Computed values

With r²SCAN+rVV10, we obtain for Fm-3m Ag(110) on Pmn21 Te2SO7(110), fit 3 (remark: this method failed a lab check: work of separation) a work of separation of 0.739 J/m².
Calculations on the YGe₃(001)/TiSe₂(0001) interface with r²SCAN+rVV10 yield a work of separation of 0.705 J/m², a shortest distance across of 2.74 Å and a contact potential of -1.34 eV.
Calculations on the Ti₅Si₃(101̄0)/CdTe(110) interface with r²SCAN+rVV10 (remark: this method failed a lab check: work of separation) yield a work of separation of 1.70 J/m².
Calculations on I4/m Nb5Te4(110) on P63/mmc La(0001) with r²SCAN+rVV10 yield a work of separation of 1.55 J/m², a shortest distance across of 3.10 Å and a contact potential of 0.604 eV.
With r²SCAN+rVV10, we obtain for a TiN(001) coating on YB₂(101̄1) (remark: this method failed its lab check) a work of separation of 2.04 J/m², a work of adhesion (at most twice the metal's surface energy) of 2.04 J/m² and a contact angle of 82 degrees.
With r²SCAN+rVV10, we obtain for Pm-3m BaZrO3(100) on P4/nmm ThOTe(001) a work of separation of 0.468 J/m², a shortest distance across of 3.25 Å and an interface dipole of 0.343 eV.
With r²SCAN+rVV10, we obtain for the YbPd(110)/Ta₂Se₃(101̄) interface a work of separation of 1.52 J/m², a shortest distance across of 2.78 Å and a contact potential of -1.30 eV.
Calculations on the CaS(100)/CaUO₄(011̄2) interface with r²SCAN+rVV10 yield a work of separation of 0.603 J/m², a shortest distance across of 2.36 Å and an interface dipole of -0.115 eV.
Calculations on the RuP₂(001)/hexagonal MoTe₂(0001) interface with r²SCAN+rVV10 yield a work of separation of 0.894 J/m², a shortest distance across of 2.62 Å and an interface dipole of 0.420 eV.
Calculations on F-43m AgI(110) on P-4m2 InGaSb2(112) [zincblende (110)], fit 2 with r²SCAN+rVV10 yield a work of separation of 0.67 J/m², a shortest distance across of 2.65 Å and an interface dipole of 0.45 eV.
Calculations on P-4m2 AlInAs2(100) [zincblende (110)] on I-42d CuGaS2(110) with r²SCAN+rVV10 yield a work of separation of 0.704 J/m², a shortest distance across of 2.23 Å and an interface dipole of -0.915 eV.
Calculations on the MnPt(110)/VNi₃(101) interface with r²SCAN+rVV10 yield a work of separation of 4.48 J/m², a shortest distance across of 2.27 Å and a contact potential of -0.123 eV.
Calculations on the TiC(100)/TaNi₂(001) interface with r²SCAN+rVV10 yield a work of separation of 4.73 J/m², a shortest distance across of 1.86 Å and a contact potential of -0.64 eV.
With r²SCAN+rVV10, we obtain for the ZnSnAs₂(101)/MoSe₂(0001) interface a work of separation of 0.22 J/m², a shortest distance across of 3.15 Å and an interface dipole of -0.04 eV.
Calculations on P63/mcm Ti5Si3(10-10) on Fm-3m YSb(100) with r²SCAN+rVV10 yield a work of separation of 2.28 J/m², a shortest distance across of 2.66 Å and a contact potential of -0.460 eV.
Calculations on R-3m RbSmSe2(10-11) on F-43m GaAs(110) with r²SCAN+rVV10 yield a work of separation of 0.192 J/m², a shortest distance across of 3.34 Å and an interface dipole of -0.730 eV.
With r²SCAN+rVV10, we obtain for the WN(0001)/YCu₅(0001) interface a work of separation of 4.97 J/m², a shortest distance across of 2.58 Å and a contact potential of 0.62 eV.
With r²SCAN+rVV10, we obtain for a NiAl(110) coating on Ti-ended Ti₂AlC(0001) a work of separation of 4.19 J/m², a work of adhesion (at most twice the metal's surface energy) of 4.00 J/m², a contact angle of 0 degrees and a spacing of 2.28 Å.
With r²SCAN+rVV10, we obtain for the ZrSe₂(0001)/WS₂(0001) interface a work of separation of 0.299 J/m², a shortest distance across of 3.42 Å and an interface dipole of 0.188 eV.
Calculations on a Pd(111) coating on quartz-type SiO₂(0001) with r²SCAN+rVV10 (remark: this method failed a lab check: a work of adhesion's change between two substrates) yield a work of separation of 0.410 J/m², a work of adhesion (at most twice the metal's surface energy) of 0.414 J/m² and a contact angle of 141 degrees.
Calculations on the Ti(101̄0)/monoclinic Ga₂O₃(100) interface with r²SCAN+rVV10 (remark: this method failed a lab check: work of separation) yield a work of separation of 2.19 J/m².
With r²SCAN+rVV10, we obtain for a Sn(100) coating on TaC(110) a work of separation of 2.65 J/m², a work of adhesion (at most twice the metal's surface energy) of 1.19 J/m², a contact angle of 0 degrees and a spacing of 2.30 Å.
With r²SCAN+rVV10, we obtain for the Pt(111)/YB₁₂(111) interface a work of separation of 5.01 J/m², a shortest distance across of 2.20 Å and a contact potential of -0.349 eV.
Calculations on the Ta(110)/cubic ZnS(110) interface with r²SCAN+rVV10 (remark: this method failed a lab check: work of separation) yield a work of separation of 2.58 J/m².
Calculations on Pnnm RuP2(101) on Pm-3m BaSnO3(100) with r²SCAN+rVV10 yield a work of separation of 2.29 J/m², a shortest distance across of 1.64 Å and an interface dipole of 0.501 eV.
With r²SCAN+rVV10, we obtain for P63mc CdSe(10-10) on F-43m CdS(111)A a work of separation of 0.62 J/m², a shortest distance across of 2.65 Å and an interface dipole of 0.92 eV.
With r²SCAN+rVV10, we obtain for Fd-3m YNi2(110) on Pnnm CaCl2(110) (remark: this method failed a lab check: work of separation) a work of separation of 0.747 J/m².
Calculations on the Li(100)/LaPb₃(100) interface with r²SCAN+rVV10 yield a work of separation of 1.65 J/m², a shortest distance across of 2.87 Å and a contact potential of -1.12 eV.
Calculations on Pnna GeAsSe(001) on Pnnm FeAs2(010) with r²SCAN+rVV10 yield a work of separation of 0.28 J/m², a shortest distance across of 3.33 Å and an interface dipole of -0.11 eV.
With r²SCAN+rVV10, we obtain for the TiO₂(101) (I4₁/amd)/cubic GeTe(110) interface a work of separation of 0.31 J/m², a shortest distance across of 2.69 Å and an interface dipole of 0.34 eV.
Calculations on the ScB₂(0001)/Mg(0001) interface with r²SCAN+rVV10 yield a work of separation of 4.46 J/m², a shortest distance across of 2.45 Å and a contact potential of 1.84 eV.
Calculations on the SrN₂O₆(100)/CaTiO₃(010) interface with r²SCAN+rVV10 yield a work of separation of 0.708 J/m², a shortest distance across of 2.17 Å and an interface dipole of 0.830 eV.